Simulation summary

Calculations on Ba6Sn3AlIn2 (Cm) with vdW-DF (remark: doubtful: it includes the strain energy of another functional's geometry) yield an energy of mixing from Ba2SnAl and Ba2SnIn in the R3m structure of 0.606 meV/atom.